Calculated properties

Compound	Space group	Method	Conventional cell volume [Å³]	Number of atoms in the cell
tetragonal Ga₂AgHf	P4/mmm, tetragonal	PBEsol	67.30	4